DFT results

Task: estimate the DFT-HSE06 result for FeSc2TiO6 (P1).
Answer: theoretical direct band gap 2.63 eV

Task: estimate the DFT-r2SCAN result for LaAgAuIn (F-43m).
Answer: total DOS at the Fermi energy calculated with SOC 0.39 per eV per atom

Task: estimate the HSE06 + spin-orbit coupling result for electron transport in In2TeS2 (I41md).
Answer: maximum power factor per unit relaxation time (PF/τ) at 300 K 2.0 ×10¹⁰ W/(m K² s), maximum power factor per unit relaxation time (PF/τ) at 600 K 5.3 ×10¹⁰ W/(m K² s) and maximum power factor per unit relaxation time (PF/τ) at 900 K 12 ×10¹⁰ W/(m K² s)

Task: estimate the Boltzmann equation in r2SCAN+rVV10 result for SrPbO2 (P21/c) (temperature: 300).
Answer: lattice thermal conductivity (κ_xx + κ_yy + κ_zz)/3 at 300 K (r2SCAN, BTE) 2.02 W/(m K), mean relative phonon linewidth at 300 K (dispersion-corrected r2SCAN) 4.6 % and off-diagonal share of the lattice thermal conductivity at 300 K from r2SCAN Boltzmann transport 16.00 %

Q: What does r2SCANh give for C5H5Cl3Hf (P21/m) (P = 1.5 GPa)?
A: The theoretical VBM–CBM gap is 4.77 eV.

Task: estimate the DFT-r2SCAN result for AgSe (C2/c).
Answer: Re ε_r at 633 nm wavelength -3.7 and optical dielectric constant (imaginary part, 633 nm) 11

Task: estimate the DFT-r2SCAN result for Ti2PtCu (P21/m).
Answer: mean Bader basin volume V_Bader of Ti 10.5 Å3, mean Bader basin volume V_Bader of Pt 23.6 Å3 and mean Bader basin volume V_Bader of Cu 14.8 Å3

Task: estimate the HSE06+D3 result for CaS2O6 (R3).
Answer: theoretical min. direct gap 7.615 eV

Task: estimate the DFT-r2SCAN result for Hf2Pt3Cu (P4mm).
Answer: absorptive part of the interband relative permittivity at 3 eV 15 and absorptive part of the interband relative permittivity at 5 eV 16

Q: What does DFT (LDA) give for In2Al2AsSb3 (P-4m2)?
A: The harmonic average of the effective mass of holes over crystal directions is 0.080 m₀.

Task: estimate the DFT-r2SCAN result for Pd 3d core-level photoemission in vysotskite (PdS) (P42/m) (reference: palladium, in space group 225).
Answer: binding energy with respect to the top of the valence band 336.11 eV, binding energy shift ΔE_B 1.03 eV, initial-state core-level shift 0.11 eV and final-state part of the XPS binding energy shift 0.92 eV

Q: What does HSE06 + spin-orbit coupling give for Al0.9375Ga0.0625As/Al0.75Ga0.25As, coherently strained to (001)-oriented GaAs?
A: The CBO (second layer − the first layer) is 0.105 eV, the VBO (first layer − the second layer) is -0.113 eV, the theoretical band gap of the first layer is 1.968 eV and the theoretical band gap of the second layer is 1.961 eV.